Calculated properties

* HgAl2SnO6 (R-3): SCAN+rVV10 unit-cell volume (hexagonal axes) 374.5 Å³, number of formula units Z 3, volume per atom 12.48 Å³